Calculated properties

V5S4 in #87, double counting: fixed, kelvin: 600 / PBEsol+DMFT at 600 K with a fixed double counting / magnetic ions' share of the states at the poorer edge of the gap by DMFT, taken as 0 if there is no gap or a wide band sets it 0.0 % / electronic heat capacity coefficient by DMFT 18.9 mJ/(mol K²)
TcKO3 in #221, double counting: following, kelvin: 600 / PBEsol+DMFT at 600 K / magnetic ions' share of the states at the poorer edge of the gap by DMFT, taken as 0 if there is no gap or a wide band sets it 0.0 % / electronic heat capacity coefficient by DMFT 6.5 mJ/(mol K²)
Ta3NiS6 in #8, double counting: fixed, kelvin: 600 / PBEsol+DMFT at 600 K with a fixed double counting / magnetic ions' share of the states at the poorer edge of the gap by DMFT, taken as 0 if there is no gap or a wide band sets it 0.0 % / electronic heat capacity coefficient by DMFT 34 mJ/(mol K²)
Tc2SrNaO6 in #121, double counting: following, kelvin: 600 / PBEsol+DMFT at 600 K / magnetic ions' share of the states at the poorer edge of the gap by DMFT, taken as 0 if there is no gap or a wide band sets it 0.0 % / electronic heat capacity coefficient by DMFT 35 mJ/(mol K²)
PdV4S8 in I-4m2, double counting: fixed, kelvin: 600 / PBEsol+DMFT at 600 K with a fixed double counting / magnetic ions' share of the states at the poorer edge of the gap by DMFT, taken as 0 if there is no gap or a wide band sets it 0.0 % / electronic heat capacity coefficient by DMFT 75 mJ/(mol K²)
Ir4Cu3CaO12 in #204, double counting: following, kelvin: 600 / PBEsol+DMFT at 600 K / magnetic ions' share of the states at the poorer edge of the gap by DMFT, taken as 0 if there is no gap or a wide band sets it 0.0 % / electronic heat capacity coefficient by DMFT 46 mJ/(mol K²)
AlTi6GeH2 in #225, double counting: fixed, kelvin: 600 / PBEsol+DMFT at 600 K with a fixed double counting / magnetic ions' share of the states at the poorer edge of the gap by DMFT, taken as 0 if there is no gap or a wide band sets it 0.0 % / electronic heat capacity coefficient by DMFT 43 mJ/(mol K²)
Ti3ScO6 in #146, double counting: following, kelvin: 600 / PBEsol+DMFT at 600 K / magnetic ions' share of the states at the poorer edge of the gap by DMFT, taken as 0 if there is no gap or a wide band sets it 0.0 % / electronic heat capacity coefficient by DMFT 21 mJ/(mol K²)
Rh2LiO4 in #227, double counting: following, kelvin: 600 / PBEsol+DMFT at 600 K / magnetic ions' share of the states at the poorer edge of the gap by DMFT, taken as 0 if there is no gap or a wide band sets it 0.0 % / electronic heat capacity coefficient by DMFT 29.4 mJ/(mol K²)
Co4KO8 in #87, double counting: following, kelvin: 600 / PBEsol+DMFT at 600 K / magnetic ions' share of the states at the poorer edge of the gap by DMFT, taken as 0 if there is no gap or a wide band sets it 0.0 % / electronic heat capacity coefficient by DMFT 99 mJ/(mol K²)
V3NiS6 in #2, double counting: fixed, kelvin: 600 / PBEsol+DMFT at 600 K with a fixed double counting / magnetic ions' share of the states at the poorer edge of the gap by DMFT, taken as 0 if there is no gap or a wide band sets it 0.0 % / electronic heat capacity coefficient by DMFT 44 mJ/(mol K²)
β-FeTiH in #51, double counting: fixed, kelvin: 600 / PBEsol+DMFT at 600 K with a fixed double counting / magnetic ions' share of the states at the poorer edge of the gap by DMFT, taken as 0 if there is no gap or a wide band sets it 0.0 % / electronic heat capacity coefficient by DMFT 9.6 mJ/(mol K²)